compound & symmetry & system & theory & mean surface energy γ [J m⁻²] & tensile surface stress averaged over both faces and all in-plane directions [N/m] \\
\hline
Pa$_3$Sb$_4$ & I-43d & (110) surface plane, outermost layer Pa, subsurface Sb and, on the other side, outermost layer Sb, subsurface Pa & r2SCAN+rVV10 & 1.27 & 0.3 \\
Ca$_8$Sb$_5$Te & I-4 & (101) surface plane, outermost layer Ca, subsurface Te and, on the other side, outermost layer Sb, subsurface Ca and Sb & r2SCAN+rVV10 & 0.87 & 0.2 \\
NdPtSn & P-62m & (11-21) surface plane, outermost layer PtSn, subsurface Nd and, on the other side, outermost layer 2 Pt, subsurface 2 Nd & r²SCAN & 1.05 & 1.6 \\
hexagonal ZrP & P63/mmc & (10-11) surface, ending in Zr over P and, on the other side, ending in P over Zr and P & r²SCAN & 1.59 & 0.9 \\
MnPd3Pt2 & Cmmm & (001) surface, ending in PdPt2 over MnPd2 and, on the other side, ending in MnPd2 over PdPt2 & r²SCAN & 1.91 & 2.2 \\
cubic ScB$_{12}$ & - & (100) surface plane, outermost layer ScB$_4$, subsurface 4 B and, on the other side, outermost layer 4 B, subsurface 4 B & r²SCAN & 2.55 & 2.0 \\
SrIr$_2$ & Fd-3m & (100) surface plane, outermost layer 2 Ir, subsurface Sr and, on the other side, outermost layer Sr, subsurface 2 Ir & r²SCAN & 1.59 & 1.5 \\
Al$_5$O$_8$ & P6$_3$mc & (0001) surface plane, outermost layer Al, subsurface 3 O and, on the other side, outermost layer Al, subsurface 4 O & r²SCAN & 1.45 & -4.8 \\
ordered Sr$_{0.25}$Ca$_{0.75}$Al$_2$ & R3m & (10-11) surface plane, outermost layer Al, subsurface Ca, 3 Al, Ca, Al and Ca and, on the other side, outermost layer Sr, subsurface 3 Al & r²SCAN & 0.92 & 0.8 \\
Ag2CrO2 & P-3m1 & (0001) surface, ending in O over Cr and, on the other side, ending in Ag over Ag & r²SCAN & 0.87 & 1.2 \\
thiospinel FeSc$_2$S$_4$ & - & (100) surface plane, outermost layer a half layer of Fe, subsurface Sc$_2$S$_4$ & r²SCAN & 0.55 & 0.7 \\
Ru$_2$Sn$_3$ & P-4c2 & (102) surface plane, outermost layer a half layer of Sn, subsurface Sn and Sn & r²SCAN & 1.33 & 1.5 \\
BaPtSb & P-6m2 & (10-10) surface plane, outermost layer Pt, subsurface Sb and, on the other side, outermost layer Ba, subsurface Sb & r2SCAN+rVV10 & 1.11 & -0.8 \\
AuBe5-type ZrCu$_5$ & - & (111) surface plane, outermost layer a half layer of Cu, subsurface Cu and Zr and, on the other side, outermost layer a half layer of Cu, subsurface 3 Cu & r²SCAN & 1.81 & 1.1 \\
SrAlGe & P-6m2 & (10-10) surface plane, outermost layer a half layer of Sr, subsurface Al and, on the other side, outermost layer a half layer of Sr, subsurface Ge & r²SCAN & 0.90 & 0.5 \\
RuIr$_3$O$_8$ & Immm & (101) surface plane, outermost layer Ru, subsurface O and, on the other side, outermost layer O, subsurface IrO$_2$, O and Ir & r²SCAN & 2.43 & -0.2 \\
CsNi$_2$F$_6$ & Fd-3m & (110) surface plane, outermost layer 2 F, subsurface Ni and, on the other side, outermost layer CsNiF$_2$, subsurface 2 F & r²SCAN & 0.72 & 0.3 \\
SrAu$_2$Al$_2$ & P4/nmm & (001) surface plane, outermost layer Al, subsurface 2 Au and, on the other side, outermost layer Sr, subsurface Au & r²SCAN & 1.04 & 0.3 \\
Ba$_2$AgAu$_3$Zn$_4$ & P-4m2 & (001) surface plane, outermost layer Zn, subsurface AgAu and, on the other side, outermost layer Ba, subsurface Au & r²SCAN & 0.79 & 0.4 \\
Ta12NbO33 & C2 & (110) surface, ending in O over half a plane of O and O and, on the other side, ending in half a plane of O over 2 O and Ta & r²SCAN & 0.93 & 3.1 \\
Gd$_2$CuO$_4$ & Cmce & (111) surface plane, outermost layer O, subsurface 2 Cu and, on the other side, outermost layer 2 O, subsurface 2 Gd & r²SCAN & 1.19 & 2.1 \\
ScB$_2$C$_2$ & Pbam & (010) surface plane, outermost layer a half layer of BC, subsurface Sc and, on the other side, outermost layer a half layer of BC, subsurface BC & r²SCAN & 3.23 & -0.4 \\
Sc$_2$CrB$_6$ & Pbam & (110) surface plane, outermost layer B, subsurface ScCrB and, on the other side, outermost layer ScB, subsurface B & r²SCAN & 3.27 & 1.3 \\
Sc$_5$Ag$_4$In & P4/mmm & (001) surface plane, outermost layer Sc, subsurface Ag, Sc, Ag, Sc and Ag and, on the other side, outermost layer In, subsurface Sc & r²SCAN & 1.42 & 0.9 \\